stannite copper zinc tin sulphide / PET-OMat-S (machine-learned potential) / unit-cell volume 325.3 Å³ / number of atoms in the cell 16